DFT results

## rhombohedral Ga2Co6Mn3Ge6 (#166)
DFT-r2SCAN results
net moment: 0.00 μB/formula unit

## Pt4NiAu (P4/mmm)
LDA (VWN) results
net magnetic moment: 0.87 μB/formula unit

## tetragonal Mn3Nb2Zr (#123)
DFT-r2SCAN results
M_tot per f.u.: 4.76 μ_B

## monoclinic SnZnLa2O6 (#14)
DFT-HSE06 results
total spin moment per formula unit: 0.00 μB

## tetragonal Ir2Rh2Mn3 (#139)
DFT-r2SCAN results
net moment per formula unit: 0.00 μB

## trigonal NiCo2Ru3 (#156)
DFT-r2SCAN results
remark: another spin order may be lower
total magnetic moment: 4.39 μB per formula unit

## MgAuAs (Pnma)
DFT-r2SCAN results
net moment per formula unit: 0.00 μB

## La2Mo2O7 (Pnnm)
r2SCAN+U results
net magnetic moment: 0.00 μB per formula unit

## triclinic Ti2Al4Ni7BaO18 (#2)
r2SCAN+U results
net magnetic moment: 0.00 μB/formula unit

## monoclinic Lu5TlSe8 (#12)
r2SCAN+rVV10 results
magnetic moment: 0.00 μB per formula unit

## monoclinic Mn8Si (#11)
DFT-r2SCAN results
total magnetic moment: 1.18 μB per formula unit

## orthorhombic Pd4Ce3Si4 (#71)
DFT-r2SCAN results
total magnetic moment per formula unit: 0.00 μB

## monoclinic FePS3 (#12)
r2SCAN+rVV10 results
remark: in its own antiferromagnetic order
total magnetic moment: 0.00 μB per formula unit

## monoclinic SnMn5Cl12 (#12)
r2SCAN+U+rVV10 results
remark: the magnetic order is undecided
magnetic moment: 5.00 μB per formula unit

## LiTiO2 (Fd-3m)
DFT-r2SCAN results
total spin moment: 0.00 μB per formula unit

## Mn12Ru17 (I-43m)
DFT-r2SCAN results
total magnetic moment: 0.00 μB per formula unit

## cubic Pb4Na15 (#220)
DFT-r2SCAN results
net magnetic moment: 0.71 μB per formula unit

## cubic SnNiRe (#216)
DFT-PBEsol results
remark: another spin order may be lower
magnetic moment per formula unit: 2.21 μB

## RhNiCu (P3m1)
DFT (LDA) results
net magnetic moment: 1.07 μB/formula unit

## monoclinic Hf2Cu3NaO6 (#12)
DFT-HSE06 results
magnetic moment: 0.00 μB per formula unit

## Zr5NiSb9 (P4/n)
DFT-PBE results
magnetic moment: 0.00 μB/formula unit

## CaCu5-type Ni5La
DFT-r2SCAN results
total magnetic moment: 1.78 μB per formula unit

## Sr2Ag2MnO2Se2 (I4/mmm)
DFT-HSE06 results
remark: another spin order may be lower
total magnetic moment: 4.87 μB/formula unit

## cubic FeLaF6 (#225)
DFT-r2SCAN results
remark: other calculations of this phase find no net moment
magnetic moment per formula unit: 5.00 μB